Q: What does r2SCAN+rVV10 give for the (001) surface plane of BaV2O6 (barium metavanadate) in C222, no. 21?
A: The surface ionization energy is 5.52 eV.

Task: estimate the HSE06 hybrid DFT result for the (0001) surface plane of MoSeS (molybdenum sulfide selenide) in P-3m1, no. 164 (S termination above Mo, from the bulk band edges).
Answer: surface ionization energy 5.80 eV

Q: What does r2SCAN meta-GGA give for the (010) surface plane of LaTaO4 (lanthanum tantalate) in Cmc2_1, no. 36?
A: The surface ionization energy is 6.52 eV.

Q: What does HSE06 hybrid DFT give for the (111) surface plane of K2PtCl6-type rubidium hexachlorozirconate (RbCl3 termination above Zr, from the bulk band edges)?
A: The surface ionization energy is 7.72 eV.

Task: estimate the r2SCAN meta-GGA result for the (11-1) surface plane of AcBe2O5Sm in P2_1/c, no. 14 (remark: 4f levels left out).
Answer: surface ionization energy 5.18 eV

Task: estimate the r2SCAN+U result for the (100) surface of K2FeP2O7 in P-421m (ending in O over K, from the bulk band edges).
Answer: surface ionization energy 5.54 eV

Task: estimate the r2SCAN meta-GGA result for the (010) surface of AgGaSeS in Cc (ending in AgSe over Ga, from the bulk band edges).
Answer: surface ionization energy 5.80 eV

Task: estimate the DFT (PBEsol) result for the (100) surface plane of LiNaTe in P4/nmm, no. 129 (film 13.4 angstroms in thickness).
Answer: surface ionization energy 4.57 eV

Task: estimate the r2SCAN+rVV10 result for the (201) surface plane of KSe2Tl3 in C2/m, no. 12.
Answer: surface ionization energy 3.49 eV

Q: What does r2SCAN+rVV10 give for the (10-14) surface of NaHoTe2 in R-3m (remark: 4f levels left out)?
A: The surface ionization energy is 5.06 eV.

Q: What does r2SCAN meta-GGA give for the (001) surface plane of CaO4Y2 in Pnma, no. 62?
A: The surface ionization energy is 6.03 eV.

Task: estimate the r2SCAN+rVV10 result for the (010) surface of RbAg3Te2 in C2/m (ending in RbAg3Te2 over RbAg3Te2, from the bulk band edges).
Answer: surface ionization energy 4.34 eV

Task: estimate the r2SCAN meta-GGA result for the (001) surface plane of GaO3Sc in C2/c, no. 15 (3 O termination above Ga, from the bulk band edges).
Answer: surface ionization energy 6.89 eV

Q: What does HSE06 hybrid DFT give for the (100) surface plane of Ag3Ge3P6Sn2 in I-43m, no. 217 (half a layer of Ge termination above 2 Sn, from the bulk band edges)?
A: The surface ionization energy is 4.60 eV.

Q: What does r2SCAN meta-GGA give for the (101) surface plane of GeS4Zn2 in I-42m, no. 121?
A: The surface ionization energy is 6.54 eV.

Q: What does HSE06 hybrid DFT give for the (110) surface plane of NbO8Se2Y in Cmce, no. 64 (3 O termination above 3 O and OSe, from the bulk band edges)?
A: The surface ionization energy is 8.14 eV.